First-principles data

r2SCAN+rVV10 run on amorphous Ge14As8Te78 (remark: a learned potential made the glass) finished: vibrational contribution to the entropy at 300 K = 5.89 k_B per atom, ZPE = 18.8 meV/atom
DFT-r2SCAN run on FeHfWB metallic glass (atomic ratio Fe:Hf:W:B = 57:13:10:20) (remark: a learned potential made the glass) finished: vibrational contribution to the entropy at 300 K = 3.34 k_B per atom, ZPE = 45.5 meV/atom
r2SCAN+rVV10 run on a-Hf19.1La8.5Al3.9Ti3.9O64.6 (remark: a learned potential made the glass) finished: vibrational contribution to the entropy at 300 K = 2.51 k_B per atom, ZPE = 66.4 meV/atom
DFT-r2SCAN run on FeNbTiB metallic glass (atomic ratio Fe:Nb:Ti:B = 67:7:7:19) (remark: a learned potential made the glass) finished: vibrational contribution to the entropy at 300 K = 3.08 k_B per atom, ZPE = 47.5 meV/atom
r2SCAN+rVV10 run on a-Al28.6Hf9.5O61.9 (remark: a learned potential made the glass) finished: vibrational contribution to the entropy at 300 K = 1.82 k_B per atom, ZPE = 84.6 meV/atom
r2SCAN+rVV10 run on a-Si14.9Ba14.1Al13.6O43.6N13.8 (remark: a learned potential made the glass) finished: vibrational contribution to the entropy at 300 K = 2.25 k_B per atom, ZPE = 83.6 meV/atom
r2SCAN+rVV10 run on a-In20.1Ge10.6Ga7.2O62.1 (remark: a learned potential made the glass) finished: vibrational contribution to the entropy at 300 K = 2.48 k_B per atom, ZPE = 68.2 meV/atom
r2SCAN+rVV10 run on amorphous Hf55La36Ta9 oxide (remark: a learned potential made the glass) finished: vibrational contribution to the entropy at 300 K = 2.72 k_B per atom, ZPE = 61.7 meV/atom
r2SCAN+rVV10 run on a-Zr15.7Ta9.5Al5.9Si1.6O67.3 (remark: a learned potential made the glass) finished: vibrational contribution to the entropy at 300 K = 2.19 k_B per atom, ZPE = 74.7 meV/atom
r2SCAN+rVV10 run on a-Ti17.2Hf11.3Al5.8O65.7 (remark: a learned potential made the glass) finished: vibrational contribution to the entropy at 300 K = 2.09 k_B per atom, ZPE = 75.3 meV/atom
DFT-r2SCAN run on amorphous Fe53P20Cr18Zr9 (remark: a learned potential made the glass) finished: vibrational contribution to the entropy at 300 K = 3.50 k_B per atom, ZPE = 38.4 meV/atom
DFT-r2SCAN run on CoFeP metallic glass (atomic ratio Co:Fe:P = 60:29:11) (remark: a learned potential made the glass) finished: vibrational contribution to the entropy at 300 K = 3.55 k_B per atom, ZPE = 37.8 meV/atom
DFT-r2SCAN run on amorphous Ca64Ti26La10 (remark: a learned potential made the glass; the alloy has partly unmixed) finished: vibrational contribution to the entropy at 300 K = 5.02 k_B per atom, ZPE = 23.3 meV/atom
r2SCAN+rVV10 run on a-Zr19.8Y16.2O64 (remark: a learned potential made the glass) finished: vibrational contribution to the entropy at 300 K = 2.38 k_B per atom, ZPE = 64.3 meV/atom
r2SCAN+rVV10 run on amorphous Ge22Te78 (remark: a learned potential made the glass) finished: vibrational contribution to the entropy at 300 K = 5.87 k_B per atom, ZPE = 19.1 meV/atom
r2SCAN+rVV10 run on a-Hf24.6Al10.5O64.9 (remark: a learned potential made the glass) finished: vibrational contribution to the entropy at 300 K = 2.21 k_B per atom, ZPE = 73.8 meV/atom